Calculated properties

Q: What does PBEsol give for TiNb$_{3}$ (Fm$\bar{3}$m, cubic)?
A: The unit cell volume is 274.5 Å³, the number of formula units Z is 4 and the volume per atom is 17.15 Å³.